Computed values

* ZrTi5Ga2O2 (Amm2): TM D(E) averaged from about 0.2 eV below to about 0.2 eV above E_F 0.634 states/eV per atom
* Ti2MoSeTe5 (Cm): HSE06 D(E) averaged from about 0.2 eV below to about 0.2 eV above E_F 0.530 states/eV per atom
* Nb2Se (P4/nmm), (001) biaxial strain, ε = -2%: r2SCAN+D3(BJ) D(E) averaged from about 0.2 eV below to about 0.2 eV above E_F 0.678 states/eV per atom, strain energy 16.97 meV atom⁻¹, average of the two in-plane principal stresses (tension taken as positive) -7.081 GPa
* Ta4Pd (Fmmm): r2SCAN+SOC D(E) averaged from about 0.2 eV below to about 0.2 eV above E_F 0.971 states/eV per atom
* HfZr3NbN5 (Imm2), [001], [010] shear strain component = +4.5%: PBEsol D(E) averaged from about 0.2 eV below to about 0.2 eV above E_F 0.355 states/eV per atom, strain energy 8.873 meV atom⁻¹, shear stress 5.446 GPa
* Co2Ni2GeSi (P4mm): HSE06 D(E) averaged from about 0.2 eV below to about 0.2 eV above E_F 0.311 states/eV per atom, spin polarisation in the vicinity of the Fermi level 23.04 %, largest on-site spin moment 1.826 μB
* AsTe3 (Pmmm), lattice fixed to that of SbTe3: LDA (remark: doubtful) D(E) averaged from about 0.2 eV below to about 0.2 eV above E_F 0.555 states/eV per atom, ⟨v_F⟩ 12.22 10⁵ m/s
* Rh4PtAl5 (P4/mmm): N12 D(E) averaged from about 0.2 eV below to about 0.2 eV above E_F 0.275 states/eV per atom
* W3Co3Al2 (R32): r²SCAN D(E) averaged from about 0.2 eV below to about 0.2 eV above E_F 0.820 states/eV per atom
* AuAg (P21/m): PBEsol D(E) averaged from about 0.2 eV below to about 0.2 eV above E_F 0.260 states/eV per atom, ⟨v_F⟩ 11.57 10⁵ m/s, VRH shear modulus G 36.46 GPa, modulus of elasticity (Hill average) 100.9 GPa, ν (Hill average) 0.384, polycrystalline longitudinal sound velocity 3.583 km s⁻¹
* TiRuAs (P-62m): PBEsol D(E) averaged from about 0.2 eV below to about 0.2 eV above E_F 0.765 states/eV per atom, VRH shear modulus G 89.70 GPa, modulus of elasticity (Hill average) 235.9 GPa, elastic stiffness c11 351.8 GPa, elastic stiffness c12 157.9 GPa, elastic stiffness c13 148.4 GPa
* YbPt (Pm-3m), (111) biaxial strain, ε = +2.4%: r²SCAN (remark: doubtful: the average over energy may be far from the value at the Fermi level itself, and can even change the other way) D(E) averaged from about 0.2 eV below to about 0.2 eV above E_F 9.858 states/eV per atom
* ScCoC2, (100)-oriented slab, approximately 12 Å thick: HSE06 D(E) averaged from about 0.2 eV below to about 0.2 eV above E_F 0.124 states/eV per atom
* WMoIrPt (Pmmm): TM D(E) averaged from about 0.2 eV below to about 0.2 eV above E_F 0.585 states/eV per atom, ⟨v_F⟩ 4.912 10⁵ m/s
* PtNi5Sn2 (I4/mmm): HSE06 (remark: doubtful: the average over energy may be far from the value at the Fermi level itself, and can even change the other way) D(E) averaged from about 0.2 eV below to about 0.2 eV above E_F 0.343 states/eV per atom
* TiTaVRh (F-43m): PBEsol D(E) averaged from about 0.2 eV below to about 0.2 eV above E_F 0.981 states/eV per atom, ⟨v_F⟩ 2.740 10⁵ m/s, VRH shear modulus G 70.62 GPa, modulus of elasticity (Hill average) 190.5 GPa, elastic stiffness c11 339.3 GPa, elastic stiffness c12 145.1 GPa